PaMnI₆ [C2/m] by r2SCAN+U+rVV10 -> effective density of states at the valence band edge at 300 K 2.6e+21 per cm³, valence-band separation E_v1 − E_v2 within the VBM spin channel 1.03 eV, magnitude of the VBM offset between spin channels 1.17 eV
Ag₄Mg₈Sr [I4/mmm] by r2SCAN meta-GGA -> average Bader volume per Sr atom 21.3 Å^3, average Bader volume per Mg atom 11.7 Å^3, average Bader volume per Ag atom 41.4 Å^3
V₂Sr₃H₂O₅ [Immm] by r2SCAN meta-GGA -> Néel temperature T_N 250 K, mean-field transition temperature T_MF 608 K, Weiss temperature θ_W -513 K, magnon energy bandwidth 165 meV, highest magnon speed 74 km s⁻¹
Sn3AsTe2 [I4/mmm] by r2SCAN+rVV10 -> bare intraband plasma frequency ħω_p 4.52 eV, lowest principal unscreened plasma frequency 2.96 eV, lowest plasmon energy ħω_pl 15.20 eV, plasmonic FOM (−Re ε/Im ε) at 633 nm 0.44, solar-weighted absorptance of an optically thick sample 32 %, daylight transmission at 10 nm thickness 12 %
Ti4NbPt5 [P4/mmm] by r2SCAN meta-GGA -> elastic modulus c11 406 GPa, elastic modulus c12 77.2 GPa, elastic modulus c13 157 GPa, elastic modulus c33 371 GPa, elastic modulus c44 119 GPa, elastic modulus c66 49.9 GPa
VNaCl₄ [C2/c] by r2SCAN+U+rVV10 shifted to the HSE06 gap -> calculated absorption edge offset above E_g 0.27 eV, energy at which direct absorption first reaches 10 per micrometre 4.07 eV, direct-transition absorption coefficient α(589 nm) 0.00 per μm, ideal solar cell efficiency η (thickness L = 0.5 μm, direct absorption) 4.5 %
P63/mmc NbSe2(0001) on F-43m SiC(110) by r2SCAN+rVV10 with HSE06 band edges (remark: this method failed a lab check: a barrier's change between two metals on one substrate) -> n-type barrier height 1.01 eV, p-type barrier height 1.22 eV
HfRh5Ge [P4/mmm] by r2SCAN meta-GGA -> C_abs/V of a small sphere in water (400–700 nm) 12 μm²/μm³, C_abs/V of a small sphere in water (700–1350 nm) 4.7 μm²/μm³
Sc5Co2Ga [I4/mcm] by r2SCAN meta-GGA -> Co–Co nearest-neighbor distance 2.64 Å, nearest-neighbour bond length d(Sc–Co) 2.66 Å, nearest-neighbour bond length d(Sc–Ga) 2.97 Å
Sn₃NiSr [I4mm], isolated Al solute atom by r2SCAN meta-GGA (remark: it replaces Sn) -> solution enthalpy at the solid solubility limit 1.00 eV, change in volume on solute incorporation -9.1 Å³ per solute atom
La₃ONS₂ [C2/m], C incorporated on the O sublattice by r2SCAN with HSE06 band edges (remark: further charges may be stable) -> no-phonon line energy for electron trapping by the defect in charge state +3 1.52 eV, lattice relaxation energy for electron capture by the +3 charge state 1.06 eV, mean phonon energy ħω for electron capture at q = +3 18 meV, Huang–Rhys factor (lower bound) for electron capture in the +3 charge state 58.2, classical electron capture barrier for charge state +3 0.05 eV
Ru₂Gd₅O₁₂ [C2/m] by r2SCAN meta-GGA -> phonon free energy F_ph(50 K) 61 meV/atom, phonon free energy F_ph(100 K) 59 meV/atom, phonon free energy F_ph(200 K) 49 meV/atom, phonon free energy F_ph(298 K) 32 meV/atom, phonon free energy F_ph(600 K) -59 meV/atom, phonon free energy F_ph(1000 K) -237 meV/atom
NpNa₂Cl₆ [P4₂/mnm] by r2SCAN+rVV10 -> magnetization M 0.33 μB/atom
Rh₅Y₈C₁₂ [C2/m] by DFT (PBEsol) -> intrinsic resistivity at 300 K 100.0 μΩ·cm
AgBa₂ [Pnma] by r2SCAN+rVV10 -> EFG tensor eigenvalue V_zz for Ag 6.44 ×10²¹ V/m², Ag-site field-gradient asymmetry parameter 0.20
Bi-2234 (Cu₄Bi₂Ca₃Sr₂O₁₂) by r2SCAN+rVV10 (remark: has imaginary modes) -> largest imaginary phonon frequency -267 cm^-1